Simulation summary

Hf2ZrO [Pnna] by SevenNet-l3i5 (machine-learned potential) → volume of the conventional unit cell 290.3 Å³, number of formula units Z 4
ZrSeS [P213] by PBEsol → volume of the unit cell 258.0 Å³, number of formula units Z 4, volume per atom 21.50 Å³
hexagonal Sn1 Tb1 Zn1 [P63mc, hexagonal] by r²SCAN → volume of the conventional unit cell (6 atoms) 139.9 Å³
ZnNiCo3O8 [R3m] by r²SCAN+U → conventional cell volume (hexagonal axes) 384.1 Å³, number of formula units Z 3